Calculated properties

compound	symmetry	system	functional	result
Pb2GdAl3O8	Pn-3m	-	HSE06	calculated VBM–CBM gap 4.06 eV
BiScS<sub>3</sub>	R3c, rhombohedral	evaluated at temperature T = 300 K	r2SCAN	median free path ℓ of the phonons that carry heat 53 nm; median phonon group velocity (heat-carrying modes) 1.9 km/s; thermal-conductivity-weighted median phonon lifetime 22 ps
Ta<sub>2</sub>Nb<sub>2</sub>C<sub>3</sub>(31-1) surface	C2/m, monoclinic	-	r2SCAN	vacuum work function 3.71 eV
CuCo3(PO4)4	Pm	at 300 K	r²SCAN+U	third-order force as a percentage of the second-order force for classical thermal displacements 14; percent of heat-carrying phonon scattering due to four-phonon processes 17; coherence contribution to lattice thermal conductivity in percent 11
Ir<sub>2</sub>CuZn<sub>5</sub>	I4/mmm, tetragonal	Rh<sub>Ir</sub> center, substituted fraction x = 1/8	r2SCAN	DOS near E<sub>F</sub> (about ±0.4 eV) 0.322 states/eV per atom
Li<sub>2</sub>Sr<sub>9</sub>Zn<sub>4</sub>O<sub>14</sub>	C2/m, monoclinic	-	HSE06	ΔE<sub>f</sub> -2.29 eV per atom
Li<sub>2</sub>CrO<sub>2</sub>	Immm, orthorhombic	-	r²SCAN+U	calculated VBM–CBM gap 2.36 eV
cubic CaHfF<sub>6</sub>	-	-	DD-r²SCANH	calculated lowest direct bandgap 13.70 eV
ZrPdSi	Pnma, orthorhombic	-	HSE06+SOC	intrinsic Seebeck coefficient at 300 K with DOS scattering -18 μV K⁻¹; intrinsic Seebeck coefficient at 600 K with DOS scattering -32 μV K⁻¹; intrinsic Seebeck coefficient at 900 K with DOS scattering -33 μV K⁻¹
tetragonal YOF	P4/nmm	-	r2SCAN	relative change in cell parameter a (%) for a relative volume change of 1% 0.46; Δc/c<sub>0</sub> in percent at a ΔV/V<sub>0</sub> of 1% 0.07
ScNi<sub>2</sub>Zn<sub>2</sub>	C2/m, monoclinic	-	r2SCAN	bare intraband plasma frequency ħω_p 4.25 eV; lowest of the three principal unscreened plasma energies 3.97 eV; first (lowest) plasmon energy 13.76 eV; quasi-static Q<sub>LSPR</sub> (−ε<sub>1</sub>/ε<sub>2</sub>) at 633 nm 0.09; opaque-surface solar absorptance α<sub>sol</sub> 41 %; luminous transmittance T<sub>lum</sub> for a 10 nm thin film 25 %
GeS<sub>2</sub>	P4<sub>2</sub>/nmc, tetragonal	Cl<sub>S</sub> center	r²SCAN+rVV10 with HSE06 band edges	emission FWHM at 300 K for hole capture in charge state 0 0.51 eV